Simulation summary

intermetallic Zr6Ti4AgPd in I4/mmm was studied in PBEsol, where its unit cell volume (24 atoms) equals 460.7 Å³ and its volume per atom equals 19.20 Å³. SrLa in P4/nmm was studied in r2SCAN, where its volume of the conventional unit cell (4 atoms) equals 187.0 Å³.